Simulation summary

At the r2SCAN level, ZrSc (space group No. 59) shows a unit-cell volume of 95.88 Å³, a number of formula units Z of 2 and a volume per atom of 23.97 Å³.
According to PET-OMat-S+D3(BJ) (machine-learned potential), GaSe₂ (space group No. 2) has a unit-cell volume (Z = 2) of 149.4 Å³.
According to WC, ordered Ga₀.₅Al₀.₅P₀.₂₅Sb₀.₇₅ (space group No. 42) has a conventional cell volume of 846.9 Å³ and a number of atoms in the cell of 32.
According to SevenNet-l3i5 (machine-learned potential), SnPbBa₂Se₆ (space group No. 123) has a cell volume V of 314.4 Å³, a number of atoms in the cell of 10 and a volume per atom of 31.44 Å³.
At the PBEsol level, TiInCu₂NaSe₄ (space group No. 111) shows a cell volume V of 232.2 Å³, a number of atoms in the cell of 9 and a volume per atom of 25.80 Å³.
According to r²SCAN+U, W₃Ni₂Cs₂O₁₂ (space group No. 15) has a volume of the conventional unit cell (76 atoms) of 1351 Å³ and a volume per atom of 17.78 Å³.
At the r2SCAN level, VZr₂HfN₄ (space group No. 12) shows a volume of the conventional unit cell of 181.6 Å³ and a number of atoms in the cell of 16.
At the HSE06 level, cesium hexafluorobismuthate (space group No. 148) shows a unit cell volume (hexagonal axes, 24 atoms) of 493.9 Å³.
At the r2SCAN level, Ga₄Cr₈CN₃ (space group No. 194) shows a unit-cell volume (32 atoms) of 375.7 Å³.
According to r2SCAN, Ta₈CuK₇O₂₄ (space group No. 99) has a unit cell volume (40 atoms) of 508.4 Å³.
According to r2SCAN, Fe₄TaSc (space group No. 216) has a cell volume V (Z = 4) of 334.3 Å³.
At the HSE06 level, CrTaC (space group No. 156) shows a cell volume V of 34.80 Å³ and a number of atoms in the cell of 3.
At the r2SCAN level, SnSeS (space group Pmn21) shows a unit cell volume of 314.8 Å³ and a number of atoms in the cell of 12.
At the optB86b-vdW level, SnInCa₃I₅ (space group No. 156) shows a cell volume (10 atoms) of 390.6 Å³ and a volume per atom of 39.06 Å³.
According to r²SCAN+rVV10, PbLuCuSe3 (space group Cmcm) has a unit cell volume of 554.2 Å³ and a number of formula units Z of 4.
According to HSE12s, ZrNbN2 (space group P4/mmm) has a unit cell volume of 44.39 Å³ and a number of atoms in the cell of 4.
According to MS-B86bl, Pt5Au (space group P4/mmm) has a volume of the conventional unit cell of 91.61 Å³ and a number of formula units Z of 1.
At the PBEsol level, LiSe (space group No. 64) shows a unit cell volume of 291.7 Å³, a number of atoms in the cell of 16 and a volume per atom of 18.23 Å³.
According to PBEsol, barium calcium tungstate (space group No. 87) has a unit cell volume (Z = 2) of 292.1 Å³ and a volume per atom of 14.60 Å³.
At the PET-OMat-S (machine-learned potential) level, ZnCd (space group No. 187) (remark: doubtful: it relaxed to a cell whose proportions differ from the given one's by over 8%) shows a volume of the unit cell of 38.33 Å³ and a number of formula units Z of 1.
According to PET-OMat-S (machine-learned potential), SnCuNi₂ (space group No. 187) has a volume of the unit cell (Z = 1) of 61.29 Å³.
At the r²SCAN+rVV10 level, ScYBa₃S₆ (space group No. 167) shows a volume of the unit cell (hexagonal axes, 66 atoms) of 1739 Å³.
At the r2SCAN level, Pd₂CaAs₂ (space group No. 139) shows a unit cell volume of 189.2 Å³ and a number of formula units Z of 2.
At the SevenNet-0 (machine-learned potential) level, Sc3O (space group P6322) shows a unit cell volume (Z = 2) of 140.0 Å³.